Calculated properties

According to r²SCAN+rVV10, Y₃GaO₆ (space group Cmc2₁) has a unit cell volume (Z = 4) of 525.6 Å³ and a volume per atom of 13.14 Å³.

According to PET-OMat-S (machine-learned potential), Co3Ag2Ni3 (space group P3m1) has a unit cell volume (Z = 1) of 101.1 Å³ and a volume per atom of 12.64 Å³.

According to r²SCAN+rVV10, TiCl₂ (titanium dichloride) (space group R3m) has a unit cell volume (hexagonal axes) of 171.5 Å³, a number of formula units Z of 3 and a volume per atom of 19.06 Å³.

According to N12, SrCu2Cd (space group R-3m) has a unit cell volume (hexagonal axes) of 269.3 Å³ and a number of formula units Z of 3.

At the r²SCAN+rVV10 level, PbPt2I6 (space group P-1) shows a unit cell volume of 326.1 Å³, a number of atoms in the cell of 9 and a volume per atom of 36.23 Å³.

According to DFT (PBE), LiCrVF6 (space group P-31c) has a unit cell volume (Z = 2) of 200.0 Å³.

According to SevenNet-l3i5 (machine-learned potential), ZnIn₂SiN₄ (space group Fmm2) has a unit cell volume (32 atoms) of 421.0 Å³.

At the PET-MAD-S 1.6 (machine-learned potential) level, In₄GeP₂S (space group I4̄2m) shows a unit cell volume of 426.5 Å³ and a number of atoms in the cell of 16.

At the PET-MAD-S 1.6 (machine-learned potential) level, TaMo (space group Cmmm) shows a unit cell volume of 67.06 Å³ and a number of atoms in the cell of 4.

At the DFT-LDA level, rock-salt cadmium oxide shows a unit cell volume of 101.7 Å³, a number of formula units Z of 4 and a volume per atom of 12.72 Å³.

According to PET-OMAD-S+D3(BJ) (machine-learned potential), In₂AlAs₃ (space group C222₁) has a unit cell volume (24 atoms) of 611.5 Å³.

At the DFT (r2SCAN) level, hexagonal antiperovskite Ba₃SbN (space group P6₃/mmc) shows a unit cell volume (Z = 2) of 333.4 Å³.

According to DFT (PBE), calcite-type VBO3 (space group R-3c) has a unit cell volume (hexagonal axes, 30 atoms) of 273.6 Å³.

At the HSE03+SOC level, MgSc2Cu (space group P4/mmm) shows a unit cell volume (4 atoms) of 82.34 Å³ and a volume per atom of 20.59 Å³.

At the rev-vdW-DF2 level, Ti (titanium) (space group Im3̄m) shows a unit cell volume (2 atoms) of 33.73 Å³.

According to DFT (PBEsol), MgPd₂Sb (space group Immm) has a unit cell volume of 134.4 Å³ and a number of atoms in the cell of 8.